First-principles data

Formula	Symmetry	Functional	Remark	Result
TaCoAl	Cmmm	EAM (force field)	doubtful: it relaxed to a cell whose proportions differ from the given one's by over 8%	unit cell volume (12 atoms) 177.5 Å³
Mn6ZnGeN2	P4/mmm	r2SCAN	-	unit cell volume (10 atoms) 126.3 Å³
La2Ni2Sc	R-3	r2SCAN	-	volume of the unit cell (hexagonal axes) 1042 Å³; number of formula units Z 9; volume per atom 23.16 Å³
AlCaF6In	P312	PBEsol	-	unit cell volume 150.7 Å³; number of formula units Z 1; volume per atom 16.75 Å³
Cs2TeS3	Pnma	r2SCAN+rVV10	-	conventional cell volume 978.2 Å³; number of formula units Z 4
TiZnZr	I4mm	r2SCAN	-	cell volume V 109.5 Å³; number of formula units Z 2; volume per atom 18.25 Å³
CoAlO3	R-3	r2SCAN	-	conventional cell volume (hexagonal axes, Z = 6) 255.6 Å³
C26H12F6P2S4	P-1	rVV10	-	cell volume V 1167 Å³; number of formula units Z 2
SeTeZr	P-6m2	rev-vdW-DF2	-	unit cell volume (6 atoms) 166.1 Å³
LaPtSn	F-43m	r2SCAN	-	volume of the conventional unit cell (Z = 4) 323.5 Å³
NPbSr3	Pm-3m	r2SCAN	-	unit-cell volume (5 atoms) 145.1 Å³; volume per atom 29.01 Å³
RuSn4	Ccce	PET-OMAD-S (machine-learned potential)	-	unit-cell volume 458.6 Å³; number of formula units Z 4
C54-Si2Ti	-	PBE	-	unit cell volume 339.9 Å³; number of atoms in the cell 24
stannite-type Cu2HgS4Sn	-	PBEsol	-	unit cell volume 335.5 Å³; number of formula units Z 2
GeIr4Si3	Pm	PET-OMat-S (machine-learned potential)	-	cell volume 119.5 Å³; number of formula units Z 1
ZnCd3Te4	P3m1	TM	-	volume of the unit cell 261.8 Å³; number of atoms in the cell 8
F2Ge	P212121	r2SCAN	-	unit-cell volume 195.7 Å³; number of formula units Z 4
Al2GeO9Ti2	R-3c	r2SCAN	-	unit cell volume (hexagonal axes) 783.7 Å³; number of atoms in the cell 84; volume per atom 9.330 Å³
AlSSiY	P3m1	r2SCAN	-	cell volume (4 atoms) 90.76 Å³; volume per atom 22.69 Å³
Ba2P6S5Si6	C2	r2SCAN+rVV10	-	conventional cell volume 825.4 Å³; number of formula units Z 2
La2CuGaSb	P4/mmm	PBEsol	-	volume of the conventional unit cell (Z = 1) 134.5 Å³; volume per atom 26.91 Å³
Ag7Au	C2/m	HSE06	-	volume of the unit cell 283.0 Å³; number of atoms in the cell 16; volume per atom 17.69 Å³
Ru2FeSn	Fm-3m	SevenNet-l3i5 (machine-learned potential)	-	volume of the unit cell (16 atoms) 236.1 Å³; volume per atom 14.76 Å³
AgAlRhTi	I-4m2	PBEsol	-	cell volume 119.8 Å³; number of formula units Z 2